Formula  Space group  System  Theory  Electronic heat capacity coefficient γ [mJ/(mol K²)]  experiment
WCoCu  I4mm, No. 107  -  PBEsol+DMFT  5.265  -
ordered Zr0.5Ti0.5NiGe2  P4mm, No. 99  -  PBEsol+DMFT  6.656  -
A15 trivanadium silicide (V3Si)  -  shear strain of +1.5% between the [110] and [001] directions  PBEsol+DMFT  23.988  unstrained V3Si (A15, Pm-3n): Sommerfeld coefficient = 55.6 mJ/(mol K²)
RuPt5  Cmmm, No. 65  -  PBEsol+DMFT  27.288  -